First-principles data

1. Ru4Rh2NiAl7 (space group C2/m): MACE-MPA-0 (machine-learned potential) cell volume V 373.5 Å³, number of atoms in the cell 28
2. GaBr3 (space group R-3c): DFT (PBEsol) unit cell volume (hexagonal axes) 612.0 Å³, number of formula units Z 6
3. Y4AgAl3 (space group I4/mmm): DFT-LDA volume of the unit cell (Z = 2) 357.1 Å³
4. Sc2Te2Se (space group I-4m2): DFT-LDA volume of the conventional unit cell (Z = 2) 278.1 Å³